Calculated properties

crystal & space group & functional & remark & piezoelectric charge constant (d$_{15}$) [pC/N] & piezoelectric charge constant (d$_{24}$) [pC/N] & piezoelectric charge constant (d$_{31}$) [pC/N] & piezoelectric charge constant (d$_{32}$) [pC/N] & piezoelectric charge constant (d$_{33}$) [pC/N] \\
\hline
CaGaO(BO3) & Ccc2 & r²SCAN & signs depend on the cell's orientation & 1.9 & 7.9 & 0.5 & 4.1 & -1.4 \\